ordered GaSb0.5P0.5 in I-42d
functional: r²SCAN
remark: signs depend on the cell's orientation
ionic contribution to the Pockels coefficient r41: -0.61 pm/V
ionic contribution to the Pockels coefficient r63: -0.68 pm/V

Zn3Ga2Se6 in R3
functional: r²SCAN
remark: signs depend on the cell's orientation
ionic contribution to the Pockels coefficient r33: -0.36 pm/V
ionic contribution to the Pockels coefficient r51: 0.32 pm/V
ionic contribution to the Pockels coefficient r13: 0.14 pm/V
ionic contribution to the Pockels coefficient r11: 0.23 pm/V
ionic contribution to the Pockels coefficient r41: 0.16 pm/V
ionic contribution to the Pockels coefficient r22: -0.08 pm/V